DFT results

| Formula | Symmetry | System | Functional | Result | experiment |
|---|---|---|---|---|---|
| Hf5MnRu4 | P4/mmm | - | r2SCAN | 5d-projected electron count per Hf site in the occupied bands 2.9; centroid of the occupied Hf 5d PDOS (EF = 0) -2.60 eV; 3d-projected electron count per Mn site in the occupied bands 6.0; centroid of the occupied Mn 3d PDOS (EF = 0) -1.01 eV; 4d-projected electron count per Ru site in the occupied bands 7.4; centroid of the occupied Ru 4d PDOS (EF = 0) -2.63 eV | - |
| garnet-type Cr2Ge3Mn3O12 | - | - | r2SCAN+U | bulk-to-shear modulus ratio 2.22; vl 6.84 km s⁻¹; transverse acoustic velocity 3.63 km s⁻¹; Debye velocity 4.05 km s⁻¹; Debye temperature 544 K; minimum phonon thermal conductivity 1.6 W/(m·K) | - |
| orthorhombic gallium sesquiselenide | Imm2 | free carriers (electrons) | HSE06 with spin–orbit coupling | largest ratio of power factor to scattering time at 300 K with a thermopower of at least 100 μV/K in magnitude 1.7 ×10¹⁰ W/(m K² s); largest ratio of power factor to scattering time at 600 K with a thermopower of at least 100 μV/K in magnitude 15 ×10¹⁰ W/(m K² s) | - |
| Mo6NbW | Amm2 | - | PBEsol | min. optical phonon freq. at Γ (imag. as negative) 146.1 cm-1; e-ph coupling constant 0.318; electronic mean free path at T = 300 K 15.73 nm | - |
| RbAu | F-43m | (110) surface | r2SCAN+rVV10 | surface energy σ 0.1 J m⁻² | - |
| double perovskite Ba2EuNbO6 | Fm-3m | - | r2SCAN | E_f -3.2 eV per atom | - |
| K2S4SrTh | P2/m | - | r2SCAN+rVV10 | density of states effective mass for electrons 0.98 m0; effective density of states at the conduction band edge at 300 K 2.4e+19 cm^-3; energy difference between the first and second conduction bands 0.91 eV; effective mass of holes 1.5 m0; hole density-of-states effective mass 2.2 m0; effective DOS Nv (T = 300 K) 8.1e+19 cm^-3 | - |
| Cr6P4U | Pmmn | - | r2SCAN | U 6d PDOS at EF (states/eV/U atom) 0.26; U 5f PDOS at EF (states/eV/U atom) 1.28; Cr 3d PDOS at EF (states/eV/Cr atom) 0.52; P 3p PDOS at EF (states/eV/P atom) 0.081 | - |
| tetragonal zircon bismuth orthovanadate | - | - | HSE06+BSE | Eb^exc of the direct-exciton ground state 0.414 eV; lowest bright exciton energy 3.462 eV; BSE refractive index at 589 nm 2.526 | BiVO4 (phase not stated): refractive index 2.45 (single crystal, at 670 nm, mean refractive index) |
| HMnO10P3Rb | C2 | - | HSE06 | maximum magnitude of the atomic-sphere moment μ(Mn) 3.36 μB | - |
| Be4O7Te | F-43m | absolute temperature 600 K | r2SCAN | lattice thermal conductivity 26 W/(m·K); lattice thermal conductivity κl in the absence of isotopic disorder 27 W/(m·K); κL at 100 nm grain size 17 W/(m·K); lattice component of thermal diffusivity 6.8 mm²/s; CV/V 3.86 MJ/(m³ K); anharmonic linewidth/frequency (heat-capacity-weighted, %) 0.94 | - |
| CsHgNaO2 | I4mm | - | r2SCAN | calculated direct band gap 2.144 eV | - |